Compound, Space group, Method, Result
ordered Cs0.75Rb0.25AuO, No. 44, r²SCAN, conventional cell volume 631.8 Å³; number of atoms in the cell 24
Cu2 F1 O2 Rh1, No. 194, r²SCAN, volume of the unit cell (12 atoms) 132.6 Å³; volume per atom 11.05 Å³
cesium magnesium manganese bromide (CsMgMnBr5), No. 15, r²SCAN+U+rVV10, unit cell volume 1058 Å³; number of atoms in the cell 32
intermetallic TiRuAgAl, No. 119, PET-MAD-S 1.6 (machine-learned potential), cell volume V 120.7 Å³; number of formula units Z 2
Ge1 O6 Zr2, No. 21, PBE, cell volume (18 atoms) 408.1 Å³
barium bismuth copper telluride (BaBiCuTe3), No. 63, WC, unit cell volume (Z = 4) 737.6 Å³
La3 S2 Te1, No. 164, r²SCAN+rVV10, unit cell volume (6 atoms) 167.3 Å³; volume per atom 27.88 Å³
Cd5 S1 Te4, No. 12, PET-MAD-S 1.6 (machine-learned potential), unit-cell volume 535.5 Å³; number of formula units Z 2
As1 P3 Si2 Zn2, No. 7, r²SCANh, unit cell volume 312.0 Å³; number of formula units Z 2
BaSrTi2O6, P4mm, MACE-MPA-0+D3(BJ) (machine-learned potential), unit cell volume 125.2 Å³; number of atoms in the cell 10; volume per atom 12.52 Å³
beta-cristobalite SiO2, No. 227, PBEsol, unit-cell volume (24 atoms) 417.5 Å³
Ge2 Pd1 Pt2 Si1 Ti3, No. 38, r²SCAN-L, cell volume (Z = 2) 278.6 Å³; volume per atom 15.48 Å³
Cd1 Cu2 Ge1 O4, No. 15, r²SCAN, unit-cell volume (Z = 4) 390.4 Å³
titanium niobium carbide (TiNb3C4), No. 221, PBEsol, volume of the conventional unit cell 86.14 Å³; number of atoms in the cell 8
intermetallic Nb3Ru, No. 225, optB88-vdW, unit cell volume 267.7 Å³; number of atoms in the cell 16; volume per atom 16.73 Å³
copper gallium iodide (CuGaI4), No. 82, r²SCAN, unit cell volume 454.1 Å³; number of formula units Z 2; volume per atom 37.84 Å³
C1 I1 N1, No. 59, r²SCAN+D3(BJ)-ATM, volume of the unit cell (6 atoms) 160.3 Å³
Al2 I2 P2 Zn1, No. 1, PBE, volume of the conventional unit cell 402.4 Å³; number of atoms in the cell 14; volume per atom 28.74 Å³
intermetallic Pt2CuAl, No. 139, r²SCAN, cell volume V 110.1 Å³; number of formula units Z 2
intermetallic Ta3W2Al5, No. 123, LDA, volume of the conventional unit cell (10 atoms) 155.7 Å³
intermetallic Y2CuPt, No. 225, N12-SX, unit-cell volume 337.5 Å³; number of formula units Z 4; volume per atom 21.10 Å³
intermetallic Zr3ScAu4, No. 107, r²SCAN+SOC, unit cell volume 316.3 Å³; number of atoms in the cell 16
intermetallic PtFeCo6, No. 225, PBEsol, unit cell volume (Z = 4) 358.5 Å³
trigonal BaSi2, P-3m1, LDA, volume of the unit cell (3 atoms) 72.19 Å³
intermetallic W3Rh, No. 223, AM05, unit cell volume 119.8 Å³; number of formula units Z 2
α-Ca, -, PBEsol, unit cell volume (4 atoms) 162.4 Å³
cesium copper hydride (CsCuH2), No. 166, r²SCAN, "cell volume V (hexagonal axes, 72 atoms) 1319 Å³"
O1 S7 Sn4, No. 1, HISS, volume of the unit cell (12 atoms) 330.5 Å³
indium gallium aluminum antimonide (InGaAlSb3), No. 156, PBEsol, cell volume (6 atoms) 184.5 Å³; volume per atom 30.75 Å³
Si2GeSn, Cm, GFN1-xTB (tight binding), unit cell volume 397.2 Å³; number of formula units Z 4; volume per atom 24.82 Å³
CrMoAg6S8, Amm2, SevenNet-0 (machine-learned potential), volume of the unit cell (32 atoms) 738.7 Å³; volume per atom 23.08 Å³
tantalum hafnium oxide (Ta3HfO8), No. 47, MACE-MPA-0 (machine-learned potential), volume of the unit cell (Z = 1) 126.6 Å³